Simulation summary

Calculations on Pd2Co2Fe3Mn3 (space group P4mm, tetragonal) with DFT (PBEsol) yield a unit-cell volume (Z = 1) of 120.8 Å³ and a volume per atom of 12.08 Å³. With DFT (PBEsol), we obtain for ZrHfS4 (space group P21/m, monoclinic) a conventional cell volume of 233.8 Å³, a number of formula units Z of 2 and a volume per atom of 19.48 Å³.